formula & space group & case & method & result \\
\hline
antiperovskite Co₄N & - & -1% [111] uniaxial strain & r²SCAN & softest optical mode frequency at q = 0 (negative if unstable) 130.6 cm-1 \\
johachidolite AlCaB₃O₇ & - & - & r²SCAN & rms vibrational amplitude of B in the a direction at 298 K 0.062 Å; B rms displacement from equilibrium along b, ⟨u_b²⟩^(1/2), at 298 K 0.057 Å; square root of the c-axis mean-square displacement (MSD) of B at 298 K 0.056 Å; rms vibrational amplitude of O in the a direction at 298 K 0.070 Å; O rms displacement from equilibrium along b, ⟨u_b²⟩^(1/2), at 298 K 0.059 Å; square root of the c-axis mean-square displacement (MSD) of O at 298 K 0.057 Å \\
ScSeS & P-1, #2 & - & r²SCAN & rate of change of the band gap with pressure -90.8 meV/GPa; calculated band-gap deformation potential dE_g/d ln V 5.05 eV; calculated change in the smallest direct energy gap per unit volumetric strain 4.48 eV; bulk modulus 55.6 GPa \\
Al₂VF₄ & I4/mmm, #139 & - & PBEsol & softest optical mode frequency at q = 0 (negative if unstable) 75.64 cm-1 \\